Task: estimate the r²SCAN shifted to the HSE06 gap result for Dion–Jacobson layered perovskite O$_{10}$RbSr$_{2}$Ta$_{3}$.
Answer: n(0) 1.94, clamped-ion dielectric permittivity ε(∞) 3.76, n(589 nm) 1.98, birefringence in the long-wavelength limit 0.054, birefringence value (Δn) at λ = 589 nm 0.053 and reciprocal dispersive power 35

Task: estimate the r²SCAN+U shifted to the HSE06 gap result for Ba2MnPtO6 [P-3m1].
Answer: n(0) 2.21, clamped-ion dielectric permittivity ε(∞) 4.88, n(589 nm) 2.30, birefringence in the long-wavelength limit 0.275, birefringence value (Δn) at λ = 589 nm 0.320 and reciprocal dispersive power 18

Task: estimate the r²SCAN shifted to the HSE06 gap result for the magnesium cobalt hydride Mg$_{2}$CoH$_{4}$ [Cmcm, no. 63].
Answer: n(0) 2.69, clamped-ion dielectric permittivity ε(∞) 7.24, n(589 nm) 3.32, birefringence in the long-wavelength limit 0.467, birefringence value (Δn) at λ = 589 nm 0.781 and photon energy at which the direct absorption coefficient reaches 1 μm⁻¹ 1.75 eV

Task: estimate the r²SCAN+rVV10 shifted to the HSE06 gap result for GeNa$_{4}$P$_{4}$Sr$_{2}$ [Cc, no. 9].
Answer: n(0) 2.59, clamped-ion dielectric permittivity ε(∞) 6.70, n(589 nm) 2.90, birefringence in the long-wavelength limit 0.046, birefringence value (Δn) at λ = 589 nm 0.102 and photon energy at which the direct absorption coefficient reaches 1 μm⁻¹ 1.55 eV